Calculated properties

ScHf6N8 in Fm-3m, #225, dilute Ta solute by DFT-r2SCAN -> heat of solution of Ta -1.47 eV, heat of solution of Ta at saturation -0.07 eV, change of volume by one atom of Ta 1.0 Å³